Calculated properties

Task: estimate the DFT-PBEsol result for hexagonal SnGe (P6₃mc).
Answer: cell volume V 114.1 Å³, number of formula units Z 2 and volume per atom 28.54 Å³

Task: estimate the DFT-r2SCAN result for tetragonal CdSc₂O₄ (P4̄2m).
Answer: cell volume V (Z = 1) 115.4 Å³

Q: What does DFT-r2SCAN give for cubic TiFeCoSi (Fm3̄m)?
A: The cell volume V (128 atoms) is 1478 Å³ and the volume per atom is 11.55 Å³.

Q: What does optB86b-vdW give for rhombohedral LiAlNb₂Se₄Cl₃ (R3)?
A: The cell volume V (hexagonal axes) is 1668 Å³, the number of formula units Z is 6 and the volume per atom is 25.28 Å³.

Q: What does DFT-r2SCAN give for orthorhombic CsRb₃Sb₂F₁₀ (Amm2)?
A: The cell volume V is 628.1 Å³ and the number of atoms in the cell is 32.

Task: estimate the PBE+U result for hexagonal Dy₅Eu₃CoGa₃ (P6₃mc).
Answer: cell volume V 644.9 Å³ and number of atoms in the cell 24

Task: estimate the DFT-PBEsol result for FeSi (Pm-3m).
Answer: cell volume V (2 atoms) 20.41 Å³ and volume per atom 10.21 Å³

Q: What does r2SCAN+rVV10 give for tetragonal CuSe (P4/nmm)?
A: The cell volume V (Z = 2) is 75.44 Å³ and the volume per atom is 18.86 Å³.

Task: estimate the DFT-r2SCAN result for rhombohedral Ni₆Be₃Si₂ (R3̄m).
Answer: cell volume V (hexagonal axes, Z = 3) 320.4 Å³ and volume per atom 9.710 Å³

Task: estimate the r2SCAN+D4 result for trigonal CdThBr₆ (P3̄1c).
Answer: cell volume V (16 atoms) 557.1 Å³

Q: What does PET-OMAD-S (machine-learned potential) give for cubic Mo₆PtAg (Pm3̄)?
A: The cell volume V (Z = 1) is 122.5 Å³.

Task: estimate the vdW-DF-cx result for hexagonal PtGe (P6₃mc).
Answer: cell volume V (Z = 2) 68.05 Å³

Task: estimate the r2SCAN+rVV10 result for tetragonal ScNiAg₃Bi₃ (I4/mmm).
Answer: cell volume V (Z = 4) 733.8 Å³

Q: What does DFT-r2SCAN give for B20 CoSi (P2₁3)?
A: The cell volume V (8 atoms) is 84.21 Å³ and the volume per atom is 10.53 Å³.

Q: What does DFT-r2SCAN give for orthorhombic In₃Al₂NP₄ (Imm2)?
A: The cell volume V (Z = 2) is 418.6 Å³.

Q: What does r2SCAN+rVV10 give for orthorhombic Na₂TlCl₅ (Cmcm)?
A: The cell volume V is 917.1 Å³, the number of formula units Z is 4 and the volume per atom is 28.66 Å³.

Task: estimate the DFT-PBE result for B2 RhAl (Pm3̄m).
Answer: cell volume V 27.14 Å³ and number of atoms in the cell 2

Q: What does DFT-PBEsol give for RePd7Pt (Imm2)?
A: The cell volume V is 260.9 Å³ and the number of atoms in the cell is 18.

Task: estimate the DFT-PBEsol result for rhombohedral CoNi₃Sn₄ (R3).
Answer: cell volume V (hexagonal axes) 374.3 Å³, number of atoms in the cell 24 and volume per atom 15.59 Å³

Q: What does DFT-r2SCAN give for tetragonal Mn₃Pd₄In (I4/mmm) (remark: not the ground state)?
A: The cell volume V (Z = 2) is 249.9 Å³ and the volume per atom is 15.62 Å³.

Q: What does DFT-r2SCAN give for cubic GeSe (P2₁3)?
A: The cell volume V is 1602 Å³ and the number of formula units Z is 32.

Task: estimate the DFT-PBEsol result for tetragonal KNa₂AgO₂ (I4mm).
Answer: cell volume V 218.6 Å³ and number of atoms in the cell 12

Task: estimate the DFT-r2SCAN result for hexagonal close-packed Sn.
Answer: cell volume V (2 atoms) 54.02 Å³

Q: What does PET-MAD-S 1.6 (machine-learned potential) give for bcc In?
A: The cell volume V (2 atoms) is 52.85 Å³.